Ac3O4Br [Cmcm] by r²SCAN -> Ac–O nearest-neighbor distance 2.41 angstrom, Ac–Br nearest-neighbor distance 3.44 angstrom
Mn2Co6C [Fm-3m] by r²SCAN -> reflectance at 450 nm 60 %, reflectance at 550 nm 52 %, reflectance at 633 nm 50 %, reflectance at 650 nm 50 %